Simulation summary

## Bi2In4S9 in P21/m
r²SCAN+rVV10 results
mean onsite force constant of the bismuth atoms: 105 N/m
mean onsite force constant of the indium atoms: 130 N/m
mean onsite force constant of the sulfur atoms: 113 N/m

## K3GdSi2O7 in P63/mcm
r2SCAN results
mean onsite force constant of the potassium atoms: 39 N/m
mean onsite force constant of the gadolinium atoms: 257 N/m
mean onsite force constant of the silicon atoms: 741 N/m
mean onsite force constant of the oxygen atoms: 276 N/m

## KCuHfS3 in Cmcm
r2SCAN results
mean onsite force constant of the potassium atoms: 29 N/m
mean onsite force constant of the copper atoms: 84 N/m
mean onsite force constant of the hafnium atoms: 153 N/m
mean onsite force constant of the sulfur atoms: 130 N/m

## CsReF6 in R-3
r2SCAN results
mean onsite force constant of the cesium atoms: 30 N/m
mean onsite force constant of the rhenium atoms: 874 N/m
mean onsite force constant of the fluorine atoms: 154 N/m